At the DFT (r2SCAN) level, Li<sub>2</sub>CN<sub>2</sub> (lithium cyanamide) in I4/mmm, no. 139 (under uniaxial strain of +1% in the [001] direction) shows a theoretical min. direct gap of 4.098 eV.
At the HSE06@PBE level, AgBaFTe in P4/nmm, no. 129 shows a theoretical min. direct gap of 2.564 eV.